Compound & Symmetry & Theory & Result \\
\hline
Sr8Bi5As & I-4 & r2SCAN+rVV10 & states at the Fermi level per eV per atom of its element (Sr 4d) 0.33; states at the Fermi level per eV per atom of its element (Bi 6s) 0.007; states at the Fermi level per eV per atom of its element (Bi 6p) 1.43; states at the Fermi level per eV per atom of its element (As 4s) 0.006; states at the Fermi level per eV per atom of its element (As 4p) 0.49 \\
RuCuBaO5 & No. 15 & r2SCAN+U & states at the Fermi level per eV per atom of its element (Ba 5d) 0.046; states at the Fermi level per eV per atom of its element (Cu 3d) 0.13; states at the Fermi level per eV per atom of its element (Ru 4d) 0.93; states at the Fermi level per eV per atom of its element (O 2p) 0.26 \\
Sc6Ni2Sn & Immm & DFT (r2SCAN) & states at the Fermi level per eV per atom of its element (Sc 3d) 0.57; states at the Fermi level per eV per atom of its element (Ni 3d) 0.17; states at the Fermi level per eV per atom of its element (Sn 5s) 0.013; states at the Fermi level per eV per atom of its element (Sn 5p) 0.098 \\
Sn4Rh3Sr2 & No. 69 & DFT (r2SCAN) & states at the Fermi level per eV per atom of its element (Sr 4d) 0.26; states at the Fermi level per eV per atom of its element (Rh 4d) 0.43; states at the Fermi level per eV per atom of its element (Sn 5s) 0.050; states at the Fermi level per eV per atom of its element (Sn 5p) 0.43 \\
Ru6VNb5 & No. 71 & DFT (r2SCAN) & states at the Fermi level per eV per atom of its element (Nb 4d) 0.57; states at the Fermi level per eV per atom of its element (V 3d) 0.50; states at the Fermi level per eV per atom of its element (Ru 4d) 0.51 \\
SnIrSc & No. 194 & DFT (r2SCAN) & states at the Fermi level per eV per atom of its element (Sc 3d) 0.39; states at the Fermi level per eV per atom of its element (Ir 5d) 0.41; states at the Fermi level per eV per atom of its element (Sn 5s) 0.020; states at the Fermi level per eV per atom of its element (Sn 5p) 0.26 \\
Ir4Si5 & P21/m & DFT (r2SCAN) & states at the Fermi level per eV per atom of its element (Ir 5d) 0.15; states at the Fermi level per eV per atom of its element (Si 3p) 0.092 \\
SnAuCu14 & No. 38 & DFT (r2SCAN) & states at the Fermi level per eV per atom of its element (Cu 3d) 0.11; states at the Fermi level per eV per atom of its element (Au 5d) 0.097; states at the Fermi level per eV per atom of its element (Sn 5s) 0.090; states at the Fermi level per eV per atom of its element (Sn 5p) 0.50 \\